DFT results

[HSE] Ba2UF8 (I4/mmm): calculated smallest direct gap = 3.53 eV